{"formula": "Ga2 O7 Si2", "sg": "P2_1/c, monoclinic", "case": "oxygen-site nitrogen, atomic position 4e: 0.1, 0.21, 0.31", "xc": "HSE", "remark": "further charges may be stable", "acceptor level (0/-) above Ev [eV]": 2.83, "acceptor level (0/-) below Ec [eV]": 3.00}
{"formula": "beta-silver vanadium trioxide", "sg": "Cm, monoclinic", "case": "interstitial oxygen", "xc": "r²SCAN with HSE06 band edges", "transition level (0/2-) above Ev [eV]": 1.82, "transition level (0/2-) below Ec [eV]": 1.03}
{"formula": "hafnium zirconate (HfZrO4)", "sg": "Pc, monoclinic", "case": "zirconium-site yttrium neighboring hafnium-site lanthanum, chemically ordered alloy", "xc": "HSE", "transition level (0/2-) above Ev [eV]": 1.07, "transition level (0/2-) below Ec [eV]": 4.52}
{"formula": "Ca4LaO(BO3)3", "sg": "Cm", "case": "Ca on La's site", "xc": "r²SCAN with HSE06 band edges", "remark": "further charges may be stable", "acceptor level (0/-) above Ev [eV]": 1.35, "acceptor level (0/-) below Ec [eV]": 4.71}
{"formula": "S5 Th2", "sg": "Pbcn, orthorhombic", "case": "sulfur-site selenium, Wyckoff position 8d at (0.1, 0.4, 0.15)", "xc": "r²SCAN with HSE06 band edges", "remark": "further charges may be stable", "transition level (2+/0) above Ev [eV]": 0.14, "transition level (2+/0) below Ec [eV]": 2.60, "transition level (0/2-) above Ev [eV]": 2.60, "transition level (0/2-) below Ec [eV]": 0.13}
{"formula": "hafnium(IV) iodide (HfI4)", "sg": "C2/c, monoclinic", "case": "interstitial lithium atom", "xc": "HSE", "remark": "further charges may be stable", "donor level (+/0) above Ev [eV]": 2.27, "donor level (+/0) below Ec [eV]": 0.59}
{"formula": "Cu2 In2 S5 Zn1", "sg": "Cm, monoclinic", "case": "sulfur-site nitrogen, Wyckoff position 2a (0.3, 0, 0.53)", "xc": "r²SCAN with HSE06 band edges", "acceptor level (0/-) above Ev [eV]": 0.09, "acceptor level (0/-) below Ec [eV]": 1.07}
{"formula": "α-molybdic oxide", "case": "molybdenum-site tantalum", "xc": "r²SCAN+rVV10 with HSE06 band edges", "remark": "further charges may be stable", "transition level (2+/0) above Ev [eV]": 1.16, "transition level (2+/0) below Ec [eV]": 2.11, "acceptor level (0/-) above Ev [eV]": 1.40, "acceptor level (0/-) below Ec [eV]": 1.87}
{"formula": "As1 Ca3 Cl3", "sg": "Pm-3m, cubic", "case": "chlorine vacancy", "xc": "HSE", "donor level (+/0) above Ev [eV]": 1.75, "donor level (+/0) below Ec [eV]": 0.98}
{"formula": "B-tantalum(V) oxide", "case": "tantalum-site antimony", "xc": "HSE", "donor level (+/0) above Ev [eV]": 0.63, "donor level (+/0) below Ec [eV]": 4.07, "transition level (0/2-) above Ev [eV]": 3.82, "transition level (0/2-) below Ec [eV]": 0.88}
{"formula": "B4 Ba2 Se13", "sg": "P2_1/c, monoclinic", "case": "selenium-site phosphorus, atomic position 4e: 0.04, 0.15, 0.84", "xc": "HSE", "donor level (+/0) above Ev [eV]": 0.18, "donor level (+/0) below Ec [eV]": 2.07, "acceptor level (0/-) above Ev [eV]": 0.78, "acceptor level (0/-) below Ec [eV]": 1.47}
{"formula": "ErPO4", "sg": "I41/amd", "case": "Er vacancy", "xc": "r²SCAN with HSE06 band edges", "remark": "4f levels left out", "triple acceptor level (2-/3-) above Ev [eV]": 2.61, "triple acceptor level (2-/3-) below Ec [eV]": 5.48}